hexagonal BaTiSi3O9 (P-6c2), mobile holes (h⁺)
functional: r²SCAN with spin–orbit coupling
absolute Seebeck coefficient S(T = 300 K) at doping level N = 1e+18 cm⁻³: 696 μV/K
absolute Seebeck coefficient S(T = 300 K) at doping level N = 1e+19 cm⁻³: 498 μV/K
absolute Seebeck coefficient S(T = 300 K) at doping level N = 1e+20 cm⁻³: 299 μV/K
absolute Seebeck coefficient S(T = 300 K) at doping level N = 1e+21 cm⁻³: 108 μV/K

rhombohedral Zr2NiAl3(02-21) surface (R-3m)
functional: DFT (r2SCAN)
WF: 3.9 eV

rhombohedral Ba3Lu4O9 (R32), inner-shell 4d electrons of Lu atoms, reference: lutetium, in space group 194
functional: DFT (r2SCAN)
binding energy shift ΔEB: -1.70 eV
initial-state component of the XPS chemical shift: -3.57 eV
final-state contribution to the core-level shift: 1.87 eV

tetragonal MgPt2 (I41/amd)
functional: DFT (r2SCAN)
energy width ΔE of the hyperbolic window: 0.00 eV
average interband contribution to Im(ε) in the 800–2500 nm range: 53

rhombohedral WNbS2Se2 (R3m)
functional: rVV10
lowest optical-branch frequency at the BZ center (negative for an imaginary mode): 23.35 cm-1

Ba2CaIr4Ge4 (Cmcm)
functional: DFT (r2SCAN)
principal EFG component Vzz at the Ba site: 10.5 ×10²¹ V/m²
η of the EFG at Ba: 0.02
magnitude of CQ(Ba): 59.7 MHz
highest Ba NQR frequency: 29.9 MHz
principal EFG component Vzz at the Ca site: -7.08 ×10²¹ V/m²
η of the EFG at Ca: 0.01

Na2SrCeTe4 (P2/m)
functional: r²SCAN+rVV10
dNN(Ce–Te): 3.06 Å
dNN(Na–Te): 3.16 Å
dNN(Sr–Te): 3.27 Å

monoclinic ordered SnSe0.5S1.5 (Pm)
functional: HSE06 with spin–orbit coupling
intrinsic carrier conc. (T = 900 K): 4.1e+15 per cm³

orthorhombic Fr2FeS2 (Ibam)
functional: r²SCAN+rVV10
principal EFG component Vzz at the Fr site: -12.5 ×10²¹ V/m²
η of the EFG at Fr: 0.41
principal EFG component Vzz at the Fe site: -1.59 ×10²¹ V/m²
η of the EFG at Fe: 0.03
principal EFG component Vzz at the S site: -2.18 ×10²¹ V/m²
η of the EFG at S: 0.60

Mg5In (P-62m)
functional: LDA (VWN)
electronic density of states near the Fermi level (within about 0.2 eV): 0.449 states/eV per atom

triclinic C22H28CuN2O10 (P-1)
functional: hybrid DFT (HSE06)
magnitude of the largest Cu magnetic moment within atomic spheres: 0.76 Bohr magnetons

zinc-blende ZnSe (F-43m), Zn-site Cu (Cu(Zn))
functional: r²SCAN with HSE06 band edges
remark: further charges may be stable
number of unpaired electrons (q = 0): 1
number of unpaired electrons (q = -1): 0.00

orthorhombic La2NiPdGe4 (Amm2)
functional: DFT (r2SCAN)
unscreened Drude ħω_p: 4.17 eV
minimum unscreened plasma energy over polarizations: 2.88 eV
lowest-energy plasmon: 14.39 eV
solar absorptance of an opaque sample: 45 %
VLT (10 nm film): 29 %
energy width ΔE of the hyperbolic window: 0.00 eV

orthorhombic YSn4 (Imma)
functional: DFT (r2SCAN)
electronic DOS at the Fermi energy: 0.41 per eV per atom

rhombohedral P3Te2O12 (R-3)
functional: DFT (r2SCAN)
O 2p electron count per atom (filled states): 4.9
occupied O 2p band centre relative to the VBM: -4.10 eV

orthorhombic ZnNi5 (Cmmm)
functional: SevenNet-0 (machine-learned potential)
G_Hill: 65.74 GPa
Young's modulus (Voigt–Reuss–Hill average): 178.1 GPa
Poisson's ratio (Voigt–Reuss–Hill average): 0.354
polycrystalline longitudinal sound velocity: 5.728 km s⁻¹
transverse elastic wave velocity in the polycrystal: 2.720 km s⁻¹
ΘD (elastic): 407.4 K